{"compound": "Ca2MgH6", "space_group": "P-3m1, #164", "method": "DFT-r2SCAN", "E_above_hull [meV atom⁻¹]": 42, "cohesive energy per atom [eV per atom]": 2.71, "density ρ [g/cm^3]": 1.97}
{"compound": "TlLaSiSe4", "space_group": "P21", "method": "r2SCAN+rVV10", "E_above_hull [meV atom⁻¹]": 0.0, "cohesive energy per atom [eV per atom]": 4.40, "density ρ [g/cm^3]": 5.75, "DFT+SOC formation energy [eV per atom]": -1.202}
{"compound": "KInTe2", "space_group": "I4/mcm", "method": "r2SCAN+rVV10", "E_above_hull [meV atom⁻¹]": 0.0, "cohesive energy per atom [eV per atom]": 3.03, "density ρ [g/cm^3]": 5.01, "DFT+SOC formation energy [eV per atom]": -0.877}
{"compound": "Cs8Au3Cl4F", "space_group": "R-3m", "method": "r2SCAN+rVV10", "E_above_hull [meV atom⁻¹]": 95, "cohesive energy per atom [eV per atom]": 3.05, "density ρ [g/cm^3]": 4.60, "DFT+SOC formation energy [eV per atom]": -1.537}